DFT results

Q: What does PBEsol give for Ag2 Au1 Cd1 Sc4 (space group #166)?
A: The heat of formation is -0.45 eV/atom.

Task: estimate the r2SCAN result for Ag9 Ge2 N1 O11 (space group #1).
Answer: heat of formation -0.62 eV/atom

Task: estimate the r2SCAN result for Na2 Ni1 S4 V1 (space group #2).
Answer: heat of formation -1.05 eV/atom

Q: What does SevenNet-0 (machine-learned potential) give for Ga1 P2 Zr6 (space group #189)?
A: The heat of formation is -0.83 eV/atom.

Task: estimate the r2SCAN result for ZrTi5C6 (space group P4/mmm).
Answer: heat of formation -0.99 eV/atom

Task: estimate the r2SCAN+rVV10 result for Cl6 Pu1 Sb1 (space group #148).
Answer: heat of formation -1.71 eV/atom

Q: What does r2SCAN give for Cu4 P2 Zr3 (space group #189)?
A: The heat of formation is -0.74 eV/atom.

Task: estimate the r2SCAN result for Mg2Rh3Ga2 (space group C2/m).
Answer: heat of formation -0.58 eV/atom

Task: estimate the r2SCAN result for Al1 Na1 O4 Zr1 (space group #82).
Answer: heat of formation -3.03 eV/atom

Q: What does HSE06 give for As2 B3 Sb1 (space group #44) (remark: doubtful: it includes the strain energy of another functional's geometry)?
A: The heat of formation is 0.06 eV/atom.

Task: estimate the HSE06 result for Cu1 K2 P1 (space group #63).
Answer: heat of formation -0.40 eV/atom

Q: What does r2SCAN give for Mg4 Ni1 Sr1 (space group #51)?
A: The heat of formation is -0.07 eV/atom.